Calculated properties

6H-BaFeO3 (space group P63/mmc); r²SCAN+U (remark: the magnetic order is undecided); net magnetic moment 0.00 μB/formula unit
GaY2Na3O6 (space group C2/m, #12); r²SCAN; magnetic moment 0.00 μB/formula unit
C54 titanium disilicide (space group Fddd, #70); rev-vdW-DF2; magnetic moment per formula unit 0.00 μB
FeLa4Sb2S10 (space group Pbcm, #57); HSE06+D3 (remark: in its own antiferromagnetic order); magnetic moment per formula unit 0.00 μB
Pt6Ni5Fe (space group Cmmm, #65); r²SCAN; total magnetic moment per formula unit 10.19 μB
Al2RbF7 (space group P4/mmm, #123); r²SCAN; net moment 0.00 μB per formula unit
ZnHg15Ag8GdB7Se32 (space group P2, #3); r²SCAN+rVV10 (remark: the magnetic order is undecided); total spin moment 7.00 μB per formula unit
ZnAsP (space group I212121, #24); r²SCANh; magnetic moment 0.00 μB per formula unit
MoBiSr4H4 (space group Cmmm, #65); r²SCAN (remark: another spin order may be lower); magnetic moment 4.85 μB/formula unit
Mn5Ge (space group R32, #155); HSE06 (remark: not the ground state); magnetic moment 20.47 μB per formula unit
BeNiSi (space group P-3m1, #164); PBEsol; net moment per formula unit 0.00 μB
VMnSe2 (space group R-3m, #166); r²SCAN; total magnetic moment 0.00 μB/formula unit